Compound	Space group	Theory	Result
L12 TaCo3	Pm-3m	r²SCAN	unit cell volume (4 atoms) 46.66 Å³
PdF3	R-3c	GGA-PBEsol	unit cell volume (hexagonal axes, 24 atoms) 320.2 Å³
AuCu4In	No. 65	HSEsol	unit cell volume (Z = 2) 165.7 Å³
NbIr4Al5	No. 123	PET-OMat-S (machine-learned potential)	unit cell volume (Z = 1) 143.5 Å³